Computed values

Within r2SCAN, Rh2Ti4S9 (P-3c1, #165) is found to have an absorption of a small sphere in water (400 to 700 nm) of 18 μm²/μm³ and an absorption of a small sphere in water (700 to 1350 nm) of 8.1 μm²/μm³.

Within r2SCAN+rVV10, Pd2PtSe6 (C2/m, #12) is found to have an absorption of a small sphere in water (400 to 700 nm) of 13 μm²/μm³ and an absorption of a small sphere in water (700 to 1350 nm) of 3.3 μm²/μm³.

Sc4NiAl12 (Im-3m, #229) was studied in r2SCAN, where its absorption of a small sphere in water (400 to 700 nm) equals 12 μm²/μm³ and its absorption of a small sphere in water (700 to 1350 nm) equals 4.4 μm²/μm³.

Hf2RhPt (Cmcm) was studied in r2SCAN, where its absorption of a small sphere in water (400 to 700 nm) equals 15 μm²/μm³ and its absorption of a small sphere in water (700 to 1350 nm) equals 5.2 μm²/μm³.